Calculated properties

## SrLaI4 (space group C2/c)
r²SCAN+rVV10 results
La quadrupolar coupling magnitude: 42.7 MHz
highest NQR transition frequency for La: 8.93 MHz

## Ti5S8 (space group Cm)
hybrid DFT (HSE06) results
magnitude of the largest Ti magnetic moment within atomic spheres: 0.83 Bohr magnetons

## MnV2N3 (space group Amm2)
DFT (PBEsol) results
largest atomic magnetic moment: 2.11 Bohr magnetons
volume magnetization μ0M: 0.00 T
Fermi-level spin polarization magnitude: 0.00 %
magnetic energy difference ΔE = E_other − EFM (lowest-energy other order): -44 meV per magnetic atom

## Nb2Ru (space group P-3m1)
AM05 results
D(E) averaged from about 0.4 eV below to about 0.4 eV above EF: 0.632 states/eV per atom

## Ni3CoS4 (space group P-43m)
DFT (r2SCAN) results
(Vxx − Vyy)/Vzz at the S site: 0.00
S quadrupolar coupling magnitude: 3.36 MHz
highest NQR transition frequency for S: 1.68 MHz

## Mg6Ag2Zn (space group Immm)
DFT (r2SCAN) results
Ag 4d partial density of states at the Fermi level per eV per Ag atom: 0.023
Zn 3d partial density of states at the Fermi level per eV per Zn atom: 0.004

## SrC2-I
DFT (r2SCAN) results
wavenumber ν̃ of the most intense IR line: 196 cm-1
integrated IR intensity (strongest peak): 576 km/mol
infrared intensity sum: 817 km/mol
highest polar longitudinal optical phonon frequency: 346 cm-1

## Ba8V7O22 (space group C2/m), at 600 K
r²SCAN+U results
phonon thermal conductivity: 1.0 W/(m·K)
κL (isotopically pure): 1.0 W/(m·K)
κL at 100 nm grain size: 0.98 W/(m·K)
thermal diffusivity α (lattice only): 0.40 mm²/s
isochoric volumetric heat capacity: 2.59 MJ/(m³ K)
heat-capacity-weighted anharmonic phonon linewidth as a percentage of frequency: 7.7